Ir3 Pt7 Rb2 Si5 [No. 5] by PBEsol => net magnetic moment 0.00 μB per formula unit
Ba12Hf6Zr5TiO36 [C2/m] by r2SCAN => net magnetic moment 0.00 μB per formula unit
NaSr2Fe2N3 [C2/c] by r2SCAN => net magnetic moment 0.00 μB per formula unit
SrMnSiO5 [C2/c] by r2SCAN => net magnetic moment 0.00 μB per formula unit
C15 LaRh2 [No. 227] by PBE => net magnetic moment 0.00 μB per formula unit
Al3 Fe1 Hf1 [No. 62] by r2SCAN => net magnetic moment 0.00 μB per formula unit
Ni1 O5 Rb3 Te1 [No. 2] by r2SCAN => net magnetic moment 1.0 μB per formula unit
Ca1 Co2 Ge2 [No. 139] by PBE => net magnetic moment 0.00 μB per formula unit
Ruddlesden-Popper SrGd2Al2O7 by r2SCAN => net magnetic moment 0.00 μB per formula unit
post-perovskite calcium iridate by PBE => net magnetic moment 0.00 μB per formula unit
erbium manganite [No. 62] by r2SCAN+U (remark: 4f moments left out) => net magnetic moment 4.0 μB per formula unit
SrCaTi2Ge2O10 [P21] by r2SCAN+rVV10 => net magnetic moment 0.00 μB per formula unit